Calculated properties

We ran r²SCAN+rVV10 with the gap of HSE06, with independent particles on Co2Si3Se3 (R-3) and found that its film's extinction coefficient k at 365 nm is 2.23 and its film's refractive index n at 365 nm is 4.57.

We ran r²SCAN, with independent particles on Re3B (Cmcm) and found that its film's extinction coefficient k at 365 nm is 2.99 and its film's refractive index n at 365 nm is 3.34.

When TlNi3O6 (Cmcm) is calculated with r²SCAN with the gap of HSE06, with independent particles, the film's extinction coefficient k at 365 nm is 1.40 and the film's refractive index n at 365 nm is 3.26.